Crystal	Space group	Method	Mean Bader charge (Y) [e]	Mean Bader charge (Sc) [e]	Mean Bader charge (Au) [e]
YScAu₆	C2/m	r2SCAN meta-GGA	1.85	1.73	-0.60